Simulation summary

tetragonal GeMnO$_{6}$Rh [P4$_{2}$nm] was studied in r2SCAN+U, where its mean electron mass equals 5.90 m_e.
BeCdGe2P4 [I-4] was studied in LMBJ, where its mean electron mass equals 0.32 m_e.
hexagonal ordered Ba$_{0.5}$Ca$_{0.5}$As [P$\bar{6}$m2] was studied in DFT (r2SCAN) (remark: doubtful: the gap is so narrow that the bands may be inverted), where its mean electron mass equals 0.23 m_e.
Within DFT (r2SCAN), monoclinic Na$_{2}$PaS$_{6}$U [P2$_{1}$/c] is found to have a mean electron mass of 6.70 m_e.
Ba5Sb4 [Cmce] was studied in r2SCAN+rVV10, where its mean electron mass equals 1.80 m_e.
Within r2SCAN+rVV10, trigonal I$_{2}$La$_{2}$Pb [P$\bar{3}$m1] is found to have a mean electron mass of 0.37 m_e.
Within r2SCAN+U, monoclinic Ba$_{2}$CmWO$_{6}$ [C2/m] is found to have a mean electron mass of 1.00 m_e.
Ag2MnSnTe4 [I-42m] was studied in r2SCAN+rVV10, where its mean electron mass equals 0.16 m_e.
Within r2SCAN+rVV10, Na2LiAsBr6 [R3] is found to have a mean electron mass of 4.10 m_e.
trigonal AlCaHSi [P3m1] was studied in DFT (r2SCAN), where its mean electron mass equals 0.35 m_e.
Within DFT (r2SCAN), monoclinic IMgS$_{2}$Sb [C2/m] (remark: doubtful) is found to have a mean electron mass of 0.42 m_e.
rhombohedral GeSbTe$_{3}$ [R$\bar{3}$] was studied in r2SCAN+rVV10, where its mean electron mass equals 0.12 m_e.
orthorhombic CN$_{4}$Si$_{2}$ [Aea2] (uniaxial strain ∥ [010]: -0.5%) was studied in DFT (PBEsol), where its mean electron mass equals 1.02 m_e.
rhombohedral MgPb$_{3}$S$_{3}$Se [R3m] was studied in BEEF-vdW, where its mean electron mass equals 0.29 m_e.
Within HISS, monoclinic C$_{10}$F$_{8}$ [P2$_{1}$/c] (remark: doubtful: the k-points may have missed a band edge, or a crossing of bands) is found to have a mean electron mass of 6.55 m_e.
Mg2HgZn5Se8 [P3m1] was studied in SG4, where its mean electron mass equals 0.09 m_e.